First-principles data

Formula & Symmetry & Functional & Remark & Calculated least direct gap [eV] \\
\hline
orthorhombic barium hydride & - & HSE06+D3 & - & 4.38 \\
ErCrO$_{4}$ & I4$_{1}$22, tetragonal & hybrid DFT (HSE06) & 4f levels left out & 2.33 \\